Compound & Symmetry & Method & Theoretical band gap [eV] \\
\hline
Ca2MnVO6 & P21/m & HSE06 & 1.94 \\